Simulation summary

Y4Mg3Co2 (P2/m) was studied in r2SCAN (remark: metallic, and in good metals electrons carry most of the heat), where its bulk-to-shear modulus ratio equals 1.90, its longitudinal sound velocity equals 4.39 km/s, its shear sound velocity equals 2.44 km/s, its mean sound velocity vm equals 2.72 km/s, its Debye temp. equals 280 K and its minimum lattice thermal conductivity κ_min equals 0.62 W m-1 K-1. Within r2SCAN, lithium aluminum chloride (P2_1/c) is found to have a bulk-to-shear modulus ratio of 1.53, a longitudinal sound velocity of 3.06 km/s, a shear sound velocity of 1.81 km/s, a mean sound velocity vm of 2.00 km/s, a Debye temp. of 205 K and a minimum lattice thermal conductivity κ_min of 0.44 W m-1 K-1.